DFT results

| compound | space group | system | measured | method | remark | surface electron affinity [eV] |
|---|---|---|---|---|---|---|
| BaTiO3 (barium titanium oxide) | P2_1/m | (001) surface, 6.3 Å thick film | BaTiO3 (P4mm): surface electron affinity 3.82 eV | DFT (r2SCAN) | - | 1.07 |
| La(CN2)F | Cmcm | (110) surface, ending in F over La, from the bulk band edges | - | DFT (r2SCAN) | - | 2.52 |
| CuPt2S4 (copper platinum sulfide) | P2/m | (010) surface, Pt-terminated, with 2 S beneath, from the bulk band edges | - | DFT (r2SCAN) | - | 4.97 |
| (100)-oriented BaVO2(SeO3)F surface | Pbca | terminated by O (out of BaO), with Se, O, 2 O, Ba (out of BaO), F, V, O, O, V, F and BaO beneath, from the bulk band edges | - | hybrid DFT (HSE06) | - | 3.35 |
| Pr2O2Te | I4/mmm | (001) surface, ending in half a plane of Te over Pr, from the bulk band edges | - | DFT (r2SCAN) | 4f levels left out | 4.12 |
| (100)-oriented Cd3Zn2S2Te3 surface | Imm2 | 4.3 Å thick film | - | DFT (r2SCAN) | - | 3.62 |
| β-MgMoO4 | C2/m | (110) surface, ending in O over O and Mg, from the bulk band edges | - | DFT (r2SCAN) | - | 3.15 |
| (101)-oriented Sr2Ti2As2OF2 surface | I4/mmm | TiO-terminated, with Sr beneath, from the bulk band edges | - | DFT (r2SCAN) | - | 2.05 |
| Sn4Ge4Se5Te3 | Pm | 2D sheet, 2-layer stack | - | rev-vdW-DF2 | doubtful | 4.02 |
| (100)-oriented In4AlP4Sb surface | I-4m2 | 4.2 Å thick film | - | DFT-PBEsol | - | 3.71 |
| LuCuO2 | R-3m | (11-20) surface, 3.4 Å film | - | r2SCAN+rVV10 | - | 2.48 |
| KLi2BO3 | Pnma | (011) surface, ending in Li over K, from the bulk band edges | - | hybrid DFT (HSE06) | - | -0.97 |
| Cd3Zn2S5 | C2 | (100) surface, 4.5 Å film | - | r2SCAN+D4 | - | 3.97 |
| KGaSe2 | C2/c | (001) surface, 10.7 Å film | - | hybrid DFT (HSE06) | - | 2.49 |
| Ba3FeN3 (barium iron nitride) | P6_3/m | (0001) surface, Ba3FeN3-terminated, with Ba3FeN3 beneath, from the bulk band edges | - | DFT (r2SCAN) | - | 1.87 |
| (100)-oriented BeCdSi2As4 surface | I-4 | terminated by 2 As, with BeCdSi2 beneath, from the bulk band edges | - | hybrid DFT (HSE06) | - | 3.54 |
| (010)-oriented MgSiPAs surface | Cc | 12.4 Å thick film | - | SCAN | - | 4.25 |
| (100)-oriented CuAu-I GaAlAs2 surface | - | AlAs-terminated, with GaAs beneath, from the bulk band edges | - | hybrid DFT (HSE06) | - | 3.65 |
| (001)-oriented X2-Y2SiO5 surface | C2/c | Y-terminated, with O and O beneath, from the bulk band edges | - | hybrid DFT (HSE06) | - | 0.07 |
| K2CuNbS4 (potassium copper niobium sulfide) | Fddd | (010) surface, terminated by 2 S, with K2CuNb beneath, from the bulk band edges | - | hybrid DFT (HSE06) | - | 3.06 |
| AuHS | Aem2 | sheet, 1 layer | - | DFT (r2SCAN) | - | 2.57 |
| (100)-oriented In2Al3P2As3 surface | C2 | 4.5 Å thick film | - | r2SCAN+SOC | - | 4.68 |
| (100)-oriented Cd2ZnS2Te surface | Imm2 | 8.3 Å thick film | - | sX-LDA | - | 4.12 |
| RaGa2Br6 (radium gallium bromide) | R3 | 2D sheet, number of layers: 1 | - | rVV10 | - | 3.93 |